{"formula": "hcp iridium", "sg": "P63/mmc", "xc": "CHGNet 0.3.0 (machine-learned potential)", "unit cell volume [Å³]": 29.14, "number of atoms in the cell": 2}
{"formula": "triclinic MoO6Sr3", "sg": "P-1", "xc": "r2SCAN", "unit cell volume [Å³]": 293.8, "number of formula units Z": 2}
{"formula": "Ba2LaTeO6", "sg": "C2/m", "xc": "r2SCAN", "unit cell volume (Z = 2) [Å³]": 334.4}
{"formula": "tetragonal Cu7Ir", "sg": "P4/mmm", "xc": "LDA", "volume of the conventional unit cell (Z = 1) [Å³]": 91.32}
{"formula": "tetragonal CoPd7", "sg": "I4/mmm", "xc": "LDA", "remark": "not the ground state", "unit cell volume [Å³]": 220.3, "number of atoms in the cell": 16}
{"formula": "chalcopyrite copper gallium sulfide", "sg": "I-42d", "xc": "LDA", "unit cell volume (16 atoms) [Å³]": 287.6}
{"formula": "PbHfS3", "sg": "R-3", "xc": "HSE06", "cell volume V (hexagonal axes, Z = 6) [Å³]": 753.2}
{"formula": "orthorhombic CuSn2Sr", "sg": "Cmcm", "xc": "r2SCAN", "unit cell volume [Å³]": 407.7, "number of atoms in the cell": 16}
{"formula": "V5W2", "sg": "I4/mmm", "xc": "PET-OMat-S (machine-learned potential)", "conventional cell volume [Å³]": 199.7, "number of atoms in the cell": 14}
{"formula": "tetragonal CuF3Tl", "sg": "I4/mcm", "xc": "r2SCAN", "cell volume V [Å³]": 287.8, "number of atoms in the cell": 20}
{"formula": "tetragonal CaGaRu", "sg": "P4/nmm", "xc": "r2SCAN", "conventional cell volume (6 atoms) [Å³]": 128.5}
{"formula": "trigonal S3SeW2", "sg": "P3m1", "xc": "PBE+D3(BJ)", "cell volume (6 atoms) [Å³]": 107.9, "volume per atom [Å³]": 17.99}
{"formula": "orthorhombic AsGa3P2", "sg": "Immm", "xc": "SevenNet-l3i5 (machine-learned potential)", "unit cell volume [Å³]": 213.1, "number of atoms in the cell": 12}
{"formula": "rhombohedral BaGdO2", "sg": "R-3m", "xc": "r2SCAN", "unit-cell volume (hexagonal axes, Z = 3) [Å³]": 208.2}
{"formula": "AgCd2GaO4", "sg": "Pmn21", "xc": "r2SCAN+D4", "unit cell volume [Å³]": 235.9, "number of atoms in the cell": 16, "volume per atom [Å³]": 14.75}
{"formula": "ZrGeSi", "sg": "Cmcm", "xc": "r2SCAN", "unit-cell volume (12 atoms) [Å³]": 210.1}
{"formula": "orthorhombic CaCu3Ga2", "sg": "Cmmm", "xc": "PBEsol", "unit cell volume [Å³]": 186.5, "number of formula units Z": 2, "volume per atom [Å³]": 15.54}
{"formula": "rhombohedral LiNaNbO6Ta", "sg": "R3", "xc": "PET-OMAD-S (machine-learned potential)", "cell volume V (hexagonal axes) [Å³]": 340.1, "number of atoms in the cell": 30}
{"formula": "monoclinic Cu5Pt", "sg": "P2/m", "xc": "HSE06", "volume of the unit cell [Å³]": 75.23, "number of formula units Z": 1}
{"formula": "double perovskite CrO6SbSr2", "sg": "I4/m", "xc": "r2SCAN+U", "volume of the unit cell [Å³]": 244.8, "number of atoms in the cell": 20}
{"formula": "rhombohedral SSeSn2", "sg": "R-3m", "xc": "PBEsol", "conventional cell volume (hexagonal axes) [Å³]": 299.4, "number of formula units Z": 3}
{"formula": "orthorhombic Gd3In3Pd5Rh", "sg": "Imm2", "xc": "PBEsol", "cell volume [Å³]": 452.5, "number of atoms in the cell": 24, "volume per atom [Å³]": 18.85}
{"formula": "orthorhombic Hg5Se2Te3", "sg": "Immm", "xc": "PET-OMat-S (machine-learned potential)", "conventional cell volume [Å³]": 546.4, "number of formula units Z": 2}
{"formula": "tetragonal Al2HgS4", "sg": "P-42m", "xc": "r2SCAN", "unit-cell volume [Å³]": 158.6, "number of formula units Z": 1}